Sr2AlGe3 [Fmmm, orthorhombic] | r2SCAN | σ_abs/V for a small spherical nanoparticle in water at λ = 400–700 nm 16 μm²/μm³ | σ_abs/V for a small spherical nanoparticle in water at λ = 700–1350 nm 9.0 μm²/μm³
CaAgAl4 [Cmcm, orthorhombic] | r2SCAN | σ_abs/V for a small spherical nanoparticle in water at λ = 400–700 nm 10 μm²/μm³ | σ_abs/V for a small spherical nanoparticle in water at λ = 700–1350 nm 3.7 μm²/μm³
CrRh2O6 [P-31m] | r2SCAN | σ_abs/V for a small spherical nanoparticle in water at λ = 400–700 nm 12 μm²/μm³ | σ_abs/V for a small spherical nanoparticle in water at λ = 700–1350 nm 12 μm²/μm³
Ag3Zn2Al [Cmmm, orthorhombic] | r2SCAN | σ_abs/V for a small spherical nanoparticle in water at λ = 400–700 nm 14 μm²/μm³ | σ_abs/V for a small spherical nanoparticle in water at λ = 700–1350 nm 4.3 μm²/μm³
W3Rh5 [Cmmm, orthorhombic] | r2SCAN | σ_abs/V for a small spherical nanoparticle in water at λ = 400–700 nm 8.0 μm²/μm³ | σ_abs/V for a small spherical nanoparticle in water at λ = 700–1350 nm 2.5 μm²/μm³
BaCa3Pd [I4mm, tetragonal] | r²SCAN+rVV10 | σ_abs/V for a small spherical nanoparticle in water at λ = 400–700 nm 51 μm²/μm³ | σ_abs/V for a small spherical nanoparticle in water at λ = 700–1350 nm 7.5 μm²/μm³
Y6GeAs2Te3 [C2/m, monoclinic] | r²SCAN+rVV10 | σ_abs/V for a small spherical nanoparticle in water at λ = 400–700 nm 12 μm²/μm³ | σ_abs/V for a small spherical nanoparticle in water at λ = 700–1350 nm 10 μm²/μm³
YNi2Tl [Pmma, orthorhombic] | r2SCAN | σ_abs/V for a small spherical nanoparticle in water at λ = 400–700 nm 17 μm²/μm³ | σ_abs/V for a small spherical nanoparticle in water at λ = 700–1350 nm 5.1 μm²/μm³
Dy2NiAs2 [P6_3/mmc, hexagonal] | r2SCAN | σ_abs/V for a small spherical nanoparticle in water at λ = 400–700 nm 14 μm²/μm³ | σ_abs/V for a small spherical nanoparticle in water at λ = 700–1350 nm 5.4 μm²/μm³
Ca6Bi2ON [Fm-3m, cubic] | r2SCAN | σ_abs/V for a small spherical nanoparticle in water at λ = 400–700 nm 4.5 μm²/μm³ | σ_abs/V for a small spherical nanoparticle in water at λ = 700–1350 nm 14 μm²/μm³
ZrRuRhIn [F-43m, cubic] | r2SCAN | σ_abs/V for a small spherical nanoparticle in water at λ = 400–700 nm 9.9 μm²/μm³ | σ_abs/V for a small spherical nanoparticle in water at λ = 700–1350 nm 3.8 μm²/μm³
LiPb2SbSe4 [Imma, orthorhombic] | r²SCAN+rVV10 | σ_abs/V for a small spherical nanoparticle in water at λ = 400–700 nm 11 μm²/μm³ | σ_abs/V for a small spherical nanoparticle in water at λ = 700–1350 nm 2.0 μm²/μm³